compound & space group & case & functional & mean linear thermal expansion from 300 K to 1200 K in dynamics under a universal potential [10⁻⁶/K] & largest less least expansion among the cell's axes, from 300 K to 1200 K, in dynamics under a universal potential [10⁻⁶/K] \\
\hline
TiFeCo$_{2}$ & Fm$\bar{3}$m, No. 225 & temperature: 1200 & PET-OMat & 9.4 & 0.0 \\